[HSE06] PbFBr, sheet: mean distance to the nearest neighbour = 2.757 Å, height between the outermost atoms = 5.737 Å, lattice constant a = 4.082 Å, mean distance from the Br site to its 8 nearest neighbours = 3.355 Å